First-principles data

crystal  method  result
LiZn(100)/CaNb2O4(100) interface  r2SCAN+rVV10  shortest nearest-neighbor distance across the interface 1.93 Å; dipole-induced potential shift at the interface -0.35 eV
P6/mmm YB2(10-10) on Fm-3m CeO2(111)  r2SCAN+rVV10  shortest nearest-neighbor distance across the interface 1.40 Å; dipole-induced potential shift at the interface 0.412 eV
WTe2(001)/Sr2Sn(101) interface  r2SCAN+rVV10  shortest nearest-neighbor distance across the interface 3.00 Å; dipole-induced potential shift at the interface 1.67 eV
ErMg(100)/Sb2S3(100) interface  r2SCAN+rVV10  shortest nearest-neighbor distance across the interface 2.47 Å; dipole-induced potential shift at the interface -2.05 eV
PbS(100)/MgAl2O4(100) interface  r2SCAN+rVV10  shortest nearest-neighbor distance across the interface 2.27 Å
InP(100)/CdGeAs2(100) interface, fit 3  r2SCAN+rVV10  distance between the closest film and substrate atoms 2.33 Å
Ti5Si4(001)/BaHfN2(001) interface  r2SCAN+rVV10  shortest nearest-neighbor distance across the interface 1.96 Å; dipole-induced potential shift at the interface 3.01 eV
TiSi2(010) (Fddd)/PbSe(110) interface  r2SCAN+rVV10  shortest nearest-neighbor distance across the interface 2.42 Å
NdMg2(111)/K3Sb(10-10) interface, fit 2  r2SCAN+rVV10  shortest nearest-neighbor distance across the interface 3.15 Å; dipole-induced potential shift at the interface 2.11 eV
VN(100)/Ba3P2O8(0001) interface  r2SCAN+rVV10  shortest nearest-neighbor distance across the interface 2.94 Å; dipole-induced potential shift at the interface 0.871 eV
Ag(110)/Bi12SiO20(110) interface  r2SCAN+rVV10  shortest nearest-neighbor distance across the interface 2.27 Å; dipole-induced potential shift at the interface 0.673 eV
Cmcm NbB(111) on Pnnm FeSe2(010)  r2SCAN+rVV10  shortest nearest-neighbor distance across the interface 1.98 Å; dipole-induced potential shift at the interface -0.53 eV
I41/amd WB(001) on R3m InGaZnO4(11-20)  r2SCAN+rVV10  shortest nearest-neighbor distance across the interface 1.37 Å; dipole-induced potential shift at the interface 0.0664 eV
TiAl(110)/PbZrO3(100) interface  r2SCAN+rVV10  shortest nearest-neighbor distance across the interface 1.88 Å; dipole-induced potential shift at the interface 0.57 eV
CuRhO2(10-14)/cubic LaAlO3(110) interface  r2SCAN+rVV10  shortest nearest-neighbor distance across the interface 1.80 Å
hexagonal NbN(10-12)/Tl2PtCl6(100) interface  r2SCAN+rVV10  shortest nearest-neighbor distance across the interface 2.46 Å; dipole-induced potential shift at the interface -0.722 eV